First-principles data

formula  space group  case  method  remark  result
β-BaZrF6  -  barium interstitial  r²SCAN with HSE06 band edges  further charges may be stable  (+/2+) defect level above the top of the valence band 7.29 eV; (+/2+) defect level below the bottom of the conduction band 1.43 eV
LaAgF4  P4/mmm, no. 123  -  r²SCAN  -  r²SCAN bandgap excluding SOC 3.27 eV
RbSrCrO4  P21/m, no. 11  -  r²SCAN+U shifted to the HSE06 gap  -  theoretical optical absorption onset relative to E_g 0.25 eV; absorption threshold for vertical transitions at α = 10 μm⁻¹ 5.08 eV; 589 nm absorption coefficient due to k-conserving transitions 0.00 per μm; ideal solar cell efficiency for a 0.5 μm thick absorber with direct absorption only 6.1 %
CsPO3  Pnma, no. 62  n-type carriers  HSE06 with spin–orbit coupling  -  600 K Seebeck coefficient when doped to 1e+18 carriers per cubic centimeter -488 μV K⁻¹; 600 K Seebeck coefficient when doped to 1e+19 carriers per cubic centimeter -293 μV K⁻¹; 600 K Seebeck coefficient when doped to 1e+20 carriers per cubic centimeter -122 μV K⁻¹
PbCd2ZnSe4  Pm, no. 6  -1.2% biaxial strain in the (001) plane  r²SCAN  -  average volume per atom 28.1 Å³/atom
Ba2Bi2S5  C2/m, no. 12  -  HSE06 with spin–orbit coupling  -  Seebeck coefficient S of the undoped material at 900 K 132 μV K⁻¹
CaMgSn  P-62m  -  r²SCAN  -  K/μ 1.19; longitudinal sound velocity 4.99 km/s; shear sound velocity 3.14 km/s; average acoustic velocity 3.46 km/s; Θ_D 344 K; lower limit of lattice thermal conductivity 0.70 W m⁻¹ K⁻¹
Na2V(SO4)F3  P-1  -  r²SCAN+U  -  mean net atomic charge of Na from Bader analysis 0.91 e; mean net atomic charge of V from Bader analysis 2.11 e; mean net atomic charge of S from Bader analysis 4.08 e; mean net atomic charge of O from Bader analysis -1.42 e; mean net atomic charge of F from Bader analysis -0.77 e
C12H32S2Si4  P-1  -  r²SCAN+rVV10 shifted to the HSE06 gap  -  n(589 nm) at 25° from the b axis 1.68; principal refractive index at 589 nm (15° from a) 1.69; principal refractive index at 589 nm (axis inclined 42° to c) 1.74
MgGaAlSeS2Te  P1  -  PBEsol  -  B_0 37 GPa
CaAgCuCl4  P4122, no. 91  -  r²SCAN  -  average volume per atom 23.3 Å³/atom
Ba2CaPd3O6  Fmmm, no. 69  holes  r²SCAN with spin–orbit coupling  -  300 K Seebeck coefficient when doped to 1e+18 carriers per cubic centimeter 710 μV K⁻¹; 300 K Seebeck coefficient when doped to 1e+19 carriers per cubic centimeter 512 μV K⁻¹; 300 K Seebeck coefficient when doped to 1e+20 carriers per cubic centimeter 313 μV K⁻¹; 300 K Seebeck coefficient when doped to 1e+21 carriers per cubic centimeter 108 μV K⁻¹